Calculated properties

| Crystal | Space group | Case | Theory | Adsorption energy of whole CH4 in r2SCAN [eV] |
|---|---|---|---|---|
| ThIrSn | P-62m | (11-21) surface | r2SCAN | -0.23 |
| TmCuGe | P6_3mc | (0001)-oriented surface | r2SCAN | -0.08 |